DFT results

| formula | symmetry | system | functional | result |
|---|---|---|---|---|
| TiWSi$_2$O$_8$ | No. 44 | 1 + 1 superlattice | rSCAN | electronic density of states near the Fermi level (within about 0.4 eV) 0.297 states/eV per atom; spin polarization near the Fermi level 29.99 %; maximum site-projected spin moment 0.290 μ_B |
| Be2As2O7 | Pmn21 | - | HSE | formation energy -1.82 eV per atom |
| Sc-In-Ga compound Sc$_9$In$_2$Ga | No. 123 | - | r²SCAN | net magnetic moment μ 0.47 μB per atom |
| SrSbBiO$_6$ | No. 149 | +3% uniaxial strain along [11-20] | GGA-PBEsol | total energy per atom referenced to zero strain 5.624 meV atom⁻¹; tension-positive uniaxial stress 4.051 GPa |
| aluminum nitride (AlN) | - | germanium–oxygen defect pair (Ge$_\text{Al}$–O$_\text{N}$) | r²SCAN | (2+/0) thermodynamic transition level above the valence band edge 2.47 eV; (0/2-) thermodynamic transition level above the valence band edge 4.78 eV |
| TaW4N6 | P63/mcm | - | r²SCAN | compression modulus 342 GPa |
| Zr-Rh-Ga compound Zr$_2$RhGa | No. 11 | - | r²SCAN | EFG V$_{zz}$ (Rh) 9.87 ×10²¹ V/m²; quadrupole asymmetry parameter for rhodium 0.04; EFG V$_{zz}$ (Ga) 7.30 ×10²¹ V/m²; quadrupole asymmetry parameter for gallium 0.31; magnitude of C$_Q$(Ga) 30.2 MHz; maximum gallium nuclear quadrupole resonance (NQR) frequency 15.3 MHz |
| sodium palladium oxide (Na$_2$Pd$_3$O$_7$) | No. 2 | - | r²SCAN | NN Pd–O separation 1.95 Å; NN Na–O separation 2.20 Å |